Mo1 Ta1 V1 W1 in F-43m, No. 216 by r2SCAN meta-GGA -> formation energy from the elements -0.09 eV/atom
As1 Ga1 S1 Zn1 in R3m, No. 160 by DFT (PBEsol) -> formation energy from the elements -0.53 eV/atom
HgIn4Te3 in I4/mcm by r2SCAN+rVV10 -> formation energy from the elements -0.20 eV/atom
ordered Zn0.5Hg0.5Ba2CuO4 in I4/mmm, No. 139 by MACE-MPA-0 (machine-learned potential) -> formation energy from the elements -1.81 eV/atom
SrAgAs in P-62m by r2SCAN meta-GGA -> formation energy from the elements -0.88 eV/atom
Ge2 O7 Pb3 in R-3c, No. 167 by MS-PBEl (remark: doubtful: it includes the strain energy of another functional's geometry) -> formation energy from the elements -1.36 eV/atom
F1 Ga1 Se1 in Pnnm, No. 58 by r2SCAN+rVV10 -> formation energy from the elements -1.60 eV/atom
Fe2PaO4 in C2/m by r2SCAN+U -> formation energy from the elements -2.42 eV/atom
Ba1 Ga1 N1 in Cmcm, No. 63 by r2SCAN meta-GGA -> formation energy from the elements -0.64 eV/atom
Ag2 Pd9 Sn1 in P4/mmm, No. 123 by r2SCAN meta-GGA -> formation energy from the elements -0.18 eV/atom
Au2 Ca1 Pt1 in P4/mmm, No. 123 by BLYP -> formation energy from the elements -0.68 eV/atom
N1 Sc1 Ti2 Zn1 in P4/mmm, No. 123 by r2SCAN meta-GGA -> formation energy from the elements -0.99 eV/atom
O41 Ru12 Tl12 in Imm2, No. 44 by r2SCAN meta-GGA -> formation energy from the elements -1.05 eV/atom
Al4 Fe1 Nd1 in Pmma, No. 51 by r2SCAN meta-GGA -> formation energy from the elements -0.39 eV/atom
C10H15N3O2 in P2/c by r2SCAN+rVV10 -> formation energy from the elements -0.14 eV/atom
Ag1 Cr4 Se8 Zn1 in F-43m, No. 216 by r2SCAN meta-GGA -> formation energy from the elements -0.76 eV/atom
Al2 Ga1 Te3 in C2/m, No. 12 by r2SCAN+rVV10 -> formation energy from the elements -0.44 eV/atom
LaNiRhGe2 in P4/nmm by r2SCAN meta-GGA -> formation energy from the elements -0.86 eV/atom
CePaSi2O8 in I-4m2 by r2SCAN meta-GGA -> formation energy from the elements -3.46 eV/atom
La2In2TeSe3 in Pm by BLYP (remark: doubtful: it includes the strain energy of another functional's geometry) -> formation energy from the elements -1.30 eV/atom
Mg5 P4 Sr1 in P-3m1, No. 164 by r2SCAN meta-GGA -> formation energy from the elements -0.96 eV/atom
Eu1 Ge1 K2 Se5 in P2_1/c, No. 14 by PBE+D3 -> formation energy from the elements -1.07 eV/atom
Al1 Au6 Sr1 in R-3m, No. 166 by r2SCAN meta-GGA -> formation energy from the elements -0.41 eV/atom
YPSe in Pnma by r2SCAN meta-GGA -> formation energy from the elements -1.63 eV/atom
Br9 Ca1 Hg2 Rb3 in P-3m1, No. 164 by r2SCAN+rVV10 -> formation energy from the elements -1.45 eV/atom
Mo1 S2 Te2 Ti1 in P-6m2, No. 187 by rev-vdW-DF2 -> formation energy from the elements -0.78 eV/atom
La1 Mn2 O8 Sr3 in Amm2, No. 38 by r2SCAN meta-GGA -> formation energy from the elements -2.92 eV/atom
Fe6 Si1 Zn1 in P-6m2, No. 187 by WC (remark: doubtful: it includes the strain energy of another functional's geometry) -> formation energy from the elements -0.12 eV/atom
Co2GeO4 in I-42d by r2SCAN meta-GGA -> formation energy from the elements -1.41 eV/atom
Cl2 Fr1 Hg1 in I4mm, No. 107 by r2SCAN+rVV10 -> formation energy from the elements -1.45 eV/atom
Br3 Cd1 Cl3 Rb1 Sb1 in P1, No. 1 by DFT (PBEsol) -> formation energy from the elements -1.18 eV/atom
Fe4 K7 Te8 in Cc, No. 9 by r2SCAN+rVV10 -> formation energy from the elements -0.81 eV/atom